{"formula": "hexagonal Mg2PtSi", "sg": "#194", "xc": "r²SCAN", "rigidity modulus [GPa]": 67.9, "tensile modulus [GPa]": 169, "negative ratio of transverse to axial strain": 0.24, "D_calc [g/cm³]": 6.69, "incompressibility K [GPa]": 104, "universal elastic anisotropy (AU)": 0.25}
{"formula": "monoclinic CsK2CrF6", "sg": "#14", "xc": "r2SCAN+U shifted to the HSE06 gap", "E_onset (direct absorption, α = 1/μm) [eV]": 8.39, "calculated blueshift of the absorption onset from the bandgap [eV]": 2.40, "E_onset (direct absorption, α = 10/μm) [eV]": 8.62, "direct optical absorption coefficient α at λ = 589 nm [per μm]": 0.00, "ideal PCE at 0.5 μm absorber thickness (direct transitions only) [%]": 0.0}
{"formula": "hexagonal Y3Mg3PdAu2", "sg": "#189", "xc": "r²SCAN", "remark": "metallic, and in good metals electrons carry most of the heat", "Pugh's ratio B/G": 3.34, "longitudinal elastic wave velocity (vl) [km s⁻¹]": 3.92, "S-wave velocity VS [km s⁻¹]": 1.81, "average speed of sound [km s⁻¹]": 2.04, "TD [K]": 216, "κ_min [W/mK]": 0.53}
{"formula": "tetragonal Ca2PtIn8", "sg": "#123", "xc": "r²SCAN", "unscreened Drude plasma energy [eV]": 5.22, "minimum Drude plasma frequency over polarization directions [eV]": 4.38, "lowest plasmon energy ħω_pl [eV]": 11.60, "−ε1/ε2 at 633 nm": 0.91, "total solar absorptance of an opaque surface [%]": 25, "visible light transmission (VLT) through a 10 nm film [%]": 19}
{"formula": "tetragonal LaPd5Al4", "sg": "#123", "xc": "PET-OMat-S (machine-learned potential)", "remark": "without LO-TO splitting", "maximum zone-center phonon frequency (no LO-TO splitting) [cm^-1]": 306}
{"formula": "C40 TiSi2", "sg": "P6222", "case": "dilute Bi solute", "xc": "r²SCAN", "solution energy of Bi [eV]": 2.19, "enthalpy of dissolution per Bi atom at saturation [eV]": 2.19, "change in crystal volume on incorporating a single bismuth impurity [Å³]": 14.2}
{"formula": "orthorhombic Y3Ru", "sg": "#63", "xc": "r²SCAN", "rigidity modulus [GPa]": 24.3, "tensile modulus [GPa]": 63.4, "negative ratio of transverse to axial strain": 0.30, "D_calc [g/cm³]": 5.67, "incompressibility K [GPa]": 52.4, "universal elastic anisotropy (AU)": 0.45}
{"formula": "MnCu5Au2", "sg": "I4/mmm", "xc": "r²SCAN", "closest Cu–Cu contact distance [Å]": 2.54, "nearest-neighbour Mn–Cu distance [Å]": 2.54, "nearest-neighbour Cu–Au distance [Å]": 2.66}
{"formula": "orthorhombic HfVGa", "sg": "#74", "xc": "r²SCAN", "elastic tensor component C11 [GPa]": 177, "elastic tensor component C12 [GPa]": 64.4, "elastic tensor component C13 [GPa]": 91.0, "elastic tensor component C22 [GPa]": 241, "elastic tensor component C23 [GPa]": 83.1, "elastic tensor component C33 [GPa]": 220}
{"formula": "tetragonal FeCo15Ni4", "sg": "#123", "xc": "r²SCAN", "nearest-neighbour Co–Ni distance [Å]": 2.45, "closest Co–Co contact distance [Å]": 2.46, "nearest-neighbour Fe–Co distance [Å]": 2.48}
{"formula": "orthorhombic Y2ScRu(031) surface", "sg": "#62", "xc": "r²SCAN", "electron work function [eV]": 3.21}
{"formula": "trigonal CoBi2O6", "sg": "#162", "xc": "HSE", "remark": "doubtful", "calculated bandgap energy [eV]": 0.36}
{"formula": "monoclinic MnSn2(BO3)2", "sg": "#12", "case": "T/K = 600", "xc": "r2SCAN+U+rVV10", "lattice thermal conductivity along [010] [W/mK]": 2.2}
{"formula": "tetragonal IrZnGa4", "sg": "#140", "case": "193Ir Mössbauer effect", "xc": "r²SCAN", "Ir isomer shift relative to Ir metal [mm/s]": -0.19}
{"formula": "tetragonal Ti4CrGa3", "sg": "#139", "case": "tantalum on the titanium site (TaTi), substitution level 1/16", "xc": "GGA-PBEsol", "density of states N(E) averaged over approximately EF ± 0.4 eV [states/eV per atom]": 0.690}
{"formula": "monoclinic Sr2AuRhO6", "sg": "#12", "xc": "r²SCAN", "calculated Eg^dir [eV]": 0.38, "calculated electronic band gap Eg with SOC included [eV]": 0.30}